Computed values

formula, space group, case, method, remark, result, experimental value
VCuF₄, "P1, triclinic", -, r²SCAN+U, -, mass density 4.29 g/cm³; energy above the lowest-energy combination of other phases 44 meV atom⁻¹; density of states at the Fermi energy 0.09 per eV per atom, -
Ta₄HfCN₄, "R3m, rhombohedral", -, DFT-PBEsol, -, mass density 14.97 g/cm³; average nearest-neighbour interatomic distance 2.192 Å; cell parameter a 3.130 Å; mean distance d_avg of the 6 nearest atoms from the Ta site 2.204 Å, -
WPd2Ag, P4/mmm, at 16 GPa, DFT-PBEsol, -, mass density 14.48 g/cm³; average nearest-neighbour interatomic distance 2.679 Å; mean distance d_avg of the 12 nearest atoms from the W site 2.782 Å, -
Zn₂Au₂Cs, "I4/mmm, tetragonal", -, DFT (r2SCAN), -, mass density 7.83 g/cm³; energy above the lowest-energy combination of other phases 110 meV atom⁻¹; E_coh 2.26 eV/atom; density of states at the Fermi energy 0.27 per eV per atom, -
amorphous 42Ta₂O₅-26.1Al₂O₃-31.9ZrO₂ (mol%), -, -, r²SCAN+rVV10, a learned potential made the glass, ρ 6.366 g/cm³; Young's modulus 109.640 GPa; cation coordination number (mean) 5.536; average bond length d_avg 1.964 Å; formation energy E_f -3.180 eV/atom, -
Co₆₉P₂₁C₁₀ metallic glass, -, -, DFT (r2SCAN), a learned potential made the glass, ρ 7.675 g/cm³; CN_avg 10.865; average bond length d_avg 2.409 Å; formation energy E_f -0.031 eV/atom, -
V₂RuO₇, "C2/c, monoclinic", -, r²SCAN+rVV10, -, mass density 5.14 g/cm³; energy above the lowest-energy combination of other phases 17 meV atom⁻¹; E_coh 5.75 eV/atom, -
MgS, "P3m1, trigonal", -, DFT (r2SCAN), -, mass density 2.072 g/cm³; average nearest-neighbour interatomic distance 2.447 Å; cell parameter a 4.001 Å; c lattice constant 65.14 Å; mean distance d_avg of the 4 nearest atoms from the Mg site 2.448 Å, MgS (Fm-3m): density 2.68 g/cm³ (pycnometry)
AlZr₂B, "R3̄m, rhombohedral", -, DFT (r2SCAN), -, mass density 4.983 g/cm³; average nearest-neighbour interatomic distance 2.542 Å; cell parameter a 3.417 Å; c lattice constant 21.77 Å; mean distance d_avg of the 6 nearest atoms from the Al site 3.029 Å, -
amorphous 69.3ZrO₂-30.7Ta₂O₅ (mol%), -, -, r²SCAN+rVV10, a learned potential made the glass, ρ 6.71 g/cm³, -
Ga₂Au₅Ba, "Immm, orthorhombic", -, DFT (r2SCAN), -, mass density 12.3 g/cm³, -
MgCdS2, R-3m, -, hybrid DFT (HSE06), -, mass density 3.405 g/cm³; average nearest-neighbour interatomic distance 2.391 Å; cell parameter a 3.971 Å; c lattice constant 21.52 Å; mean distance d_avg of the 2 nearest atoms from the Cd site 2.313 Å, -